BePbSiO4 (Cm, No. 8) by r²SCAN => distance to the convex hull 15 meV per atom, cohesive energy 5.77 eV atom⁻¹, crystal density 5.75 g/cm3, formation energy with SOC -2.492 eV atom⁻¹
PaTbGe2O8 (I-4m2, No. 119) by r²SCAN (remark: 4f levels left out) => distance to the convex hull 23 meV per atom, crystal density 6.93 g/cm3
BiK2CsI6 (R3, No. 146) by r2SCAN+rVV10 => distance to the convex hull 63 meV per atom, cohesive energy 2.59 eV atom⁻¹, crystal density 3.96 g/cm3, formation energy with SOC -1.160 eV atom⁻¹
Cu2O5As (Pc, No. 7) by r²SCAN => distance to the convex hull 36 meV per atom, cohesive energy 4.05 eV atom⁻¹, crystal density 4.75 g/cm3
Al3Ca2Sr7O12F3 (P1, No. 1) by r²SCAN => distance to the convex hull 11 meV per atom, cohesive energy 5.75 eV atom⁻¹, crystal density 4.61 g/cm3
LiNa3P2O7 (C2221, No. 20) by r²SCAN => distance to the convex hull 0.0 meV per atom, cohesive energy 4.88 eV atom⁻¹, crystal density 2.72 g/cm3
LaTeCl (P4/nmm) by r2SCAN+rVV10 => distance to the convex hull 0.0 meV per atom, cohesive energy 5.05 eV atom⁻¹, crystal density 5.89 g/cm3, formation energy with SOC -2.360 eV atom⁻¹
Cs(UO2)2(C2O4)2(OH)·H2O (P21/m, No. 11) by r2SCAN+U => distance to the convex hull 64 meV per atom, crystal density 4.06 g/cm3
Zn2K2AsP (P-6m2, No. 187) by r2SCAN+rVV10 => distance to the convex hull 7 meV per atom, cohesive energy 2.55 eV atom⁻¹, crystal density 3.52 g/cm3
Zr2In2MnS6 (C2/m, No. 12) by r²SCAN => distance to the convex hull 40 meV per atom, cohesive energy 4.65 eV atom⁻¹, crystal density 4.12 g/cm3
antimony sulfate (Sb2(SO4)3) (P21/c, No. 14) by r²SCAN => distance to the convex hull 0.0 meV per atom, cohesive energy 4.21 eV atom⁻¹, crystal density 3.88 g/cm3, formation energy with SOC -1.378 eV atom⁻¹; vs experimental value: formation enthalpy = -574.2 kcal/mol (298 K)
V2LuRb3O8 (P-3m1, No. 164) by r²SCAN => distance to the convex hull 0.0 meV per atom, cohesive energy 5.55 eV atom⁻¹, crystal density 4.58 g/cm3
MnBr2·2H2O (C2/m, No. 12) by r2SCAN+U+rVV10 => distance to the convex hull 0.0 meV per atom, crystal density 3.22 g/cm3; vs experimental value: density = 3.102 g/cm³ (single crystal, 298 K, X-ray density, X-ray Weissenberg)
AgIrCs2H6 (P-3m1, No. 164) by r²SCAN => distance to the convex hull 7 meV per atom, cohesive energy 2.88 eV atom⁻¹, crystal density 5.24 g/cm3, formation energy with SOC -0.346 eV atom⁻¹
Rb2LiPS4 (Fddd) by r2SCAN+rVV10 => distance to the convex hull 47 meV per atom, cohesive energy 3.53 eV atom⁻¹, crystal density 2.61 g/cm3
cadmium oxide (CdO) (P63mc, No. 186) by r²SCAN => distance to the convex hull 87 meV per atom, cohesive energy 3.13 eV atom⁻¹, crystal density 6.54 g/cm3; vs experimental value: CdO (cubic, Fm-3m): density = 8150 kg/m³, or 8.15 g/cm³ (298 K); CdO (rocksalt, Fm-3m): cohesive energy = 3.2 eV per atom
SrKB5O9 (P21/c, No. 14) by r²SCAN => distance to the convex hull 0.0 meV per atom, cohesive energy 6.44 eV atom⁻¹, crystal density 2.85 g/cm3
BeCrSnF6 (P1) by r2SCAN+U+rVV10 => distance to the convex hull 83 meV per atom, crystal density 3.97 g/cm3, formation energy with SOC -2.839 eV atom⁻¹
AuCuRbBr6 (P1, No. 1) by r2SCAN+rVV10 => distance to the convex hull 71 meV per atom, cohesive energy 2.60 eV atom⁻¹, crystal density 4.84 g/cm3, formation energy with SOC -0.639 eV atom⁻¹
Ti2BiRbO6 (C2/c, No. 15) by r²SCAN => distance to the convex hull 74 meV per atom, cohesive energy 5.52 eV atom⁻¹, crystal density 4.57 g/cm3, formation energy with SOC -2.535 eV atom⁻¹
C18H10ClN3O3 (P-1) by r2SCAN+rVV10 => distance to the convex hull 366 meV per atom, cohesive energy 5.37 eV atom⁻¹, crystal density 1.58 g/cm3
KAgPu2Cl8 (P2/m) by r2SCAN+U => distance to the convex hull 59 meV per atom, crystal density 4.13 g/cm3
Ra2CuSi2O7 (P-421m) by r2SCAN+U => distance to the convex hull 18 meV per atom, crystal density 5.90 g/cm3, formation energy with SOC -2.833 eV atom⁻¹
Hf2BeSrN4 (Cmcm, No. 63) by r²SCAN => distance to the convex hull 0.0 meV per atom, cohesive energy 6.43 eV atom⁻¹, crystal density 8.83 g/cm3, formation energy with SOC -1.742 eV atom⁻¹
C19H14Cl2O2 (P-1, No. 2) by r2SCAN+rVV10 => distance to the convex hull 346 meV per atom, cohesive energy 5.05 eV atom⁻¹, crystal density 1.50 g/cm3
C14H12CuN2O10 (P-1, No. 2) by r2SCAN+rVV10 => distance to the convex hull 161 meV per atom, cohesive energy 5.14 eV atom⁻¹, crystal density 1.96 g/cm3
calcium pyroborate (Ca2B2O5) (P212121, No. 19) by r²SCAN => distance to the convex hull 0.0 meV per atom, cohesive energy 6.48 eV atom⁻¹, crystal density 2.79 g/cm3; vs experimental value: Ca2B2O5 (P21/c): density = 2.85 g/cm³
Gd3ZnAlS7 (P63) by r²SCAN => distance to the convex hull 41 meV per atom, cohesive energy 5.03 eV atom⁻¹, crystal density 5.09 g/cm3
CrGaNiO4 (Imma, No. 74) by r2SCAN+U => distance to the convex hull 5 meV per atom, crystal density 5.74 g/cm3
Er3DyLi4S8 (R-3m, No. 166) by r²SCAN => distance to the convex hull 0.0 meV per atom, crystal density 4.92 g/cm3
GaRa2HP4O14 (P-1, No. 2) by r²SCAN => distance to the convex hull 0.0 meV per atom, cohesive energy 5.37 eV atom⁻¹, crystal density 4.98 g/cm3, formation energy with SOC -2.576 eV atom⁻¹
Rb6Br2Cl3F (C2/m, No. 12) by r2SCAN+rVV10 => distance to the convex hull 48 meV per atom, cohesive energy 3.30 eV atom⁻¹, crystal density 3.19 g/cm3